niobium tin carbide MAX phase(0001) by BEEF-vdW, on RPBE's structures → adsorption energy of H by BEEF-vdW -1.10 eV, adsorption energy of OH by BEEF-vdW -2.10 eV, adsorption energy of H less that of OH by BEEF-vdW 1.00 eV